* GaInSe3 (Cc): PBEsol electron effective mass m* 0.11 m0